Simulation summary

[PBEsol] Sc2RuAu in P42/mmc: volume of the unit cell (Z = 4) = 275.7 Å³
[PET-OMat-S (machine-learned potential)] MgZn4S5 in R3m: volume of the unit cell (hexagonal axes) = 623.1 Å³, number of formula units Z = 3
[PBEsol] Cr2ZnN in Cmcm: volume of the unit cell = 168.2 Å³, number of atoms in the cell = 16, volume per atom = 10.51 Å³
[LDA] TaCoNiPt in F-43m: unit-cell volume = 203.5 Å³, number of atoms in the cell = 16, volume per atom = 12.72 Å³